Computed values

At the r2SCAN meta-GGA level, Ta6C2N (Pbcn, No. 60) shows a total magnetic moment of 0.00 μB/formula unit.
At the r2SCAN+rVV10 level, C4Cl4 (P-1, No. 2) shows a total magnetic moment of 0.00 μB/formula unit.
According to r2SCAN meta-GGA, BaSr2O2(O2) (Immm) has a total magnetic moment of 0.00 μB/formula unit.
At the r2SCAN+U level, FeBa2O3 (Immm, No. 71) shows a total magnetic moment of 0.00 μB/formula unit.
At the DFT-LDA level, CuFeP (P-62m) (remark: another spin order may be lower) shows a total magnetic moment of 1.84 μB/formula unit.
According to r2SCAN meta-GGA, PdMgHoH (P-62m, No. 189) (remark: 4f moments left out) has a total magnetic moment of 0.00 μB/formula unit.
According to r2SCAN meta-GGA, Fe5Ni6Pd (Cmmm) has a total magnetic moment of 19.34 μB/formula unit.
According to r2SCAN meta-GGA, cubic perovskite BaNbO3 (Pm-3m) has a total magnetic moment of 0.00 μB/formula unit.